Computed values

Crystal & Symmetry & Method & Result \\
\hline
elpasolite Cs2NaLuCl6 & Fm-3m & PBEsol, harmonic & PBEsol first phonon gap edge ratio (upper/lower, 1 if gapless) 1.19; zero-point vibrational energy calculated with PBEsol 21.3 meV per atom; S$_{vib}$ (298 K, PBEsol) 467 J/(mol K); harmonic lattice specific heat at 298 K computed with the PBEsol functional 240 J/(mol K); PBEsol phonon frequency of the octahedral tilting mode (imaginary shown as negative) 13 1/cm \\
CrVO4-type indium vanadate (InVO4) & - & PBEsol, harmonic & PBEsol first phonon gap edge ratio (upper/lower, 1 if gapless) 1.32; zero-point vibrational energy calculated with PBEsol 71.4 meV per atom; S$_{vib}$ (298 K, PBEsol) 119.4 J/(mol K) \\